First-principles data

crystal  space group  theory  result
BaCaGe  Pnma  HSE  unit-cell volume 404.8 Å³; number of formula units Z 4
chromium mononitride  I4/mmm  vdW-DF-cx  unit-cell volume (4 atoms) 34.29 Å³; volume per atom 8.572 Å³
Bi2Al4O9  Pbam  PET-MAD-S 1.6 (machine-learned potential)  unit-cell volume 357.7 Å³; number of atoms in the cell 30; volume per atom 11.92 Å³
nickel metaborate  P6122  r2SCAN+U  unit-cell volume (42 atoms) 330.5 Å³; volume per atom 7.870 Å³
B20 PtAl  P213  MEAM (force field)  unit-cell volume (Z = 4) 116.0 Å³
Ti3Se4Te2  P-6m2  rev-vdW-DF2  unit-cell volume 216.1 Å³; number of atoms in the cell 9
Mg4BeSi10O25  P2/c  r²SCAN  unit-cell volume 964.0 Å³; number of atoms in the cell 80; volume per atom 12.05 Å³
demicheleite-(I) (bismuth sulfide iodide)  Pnma  r2SCAN0  unit-cell volume (12 atoms) 389.2 Å³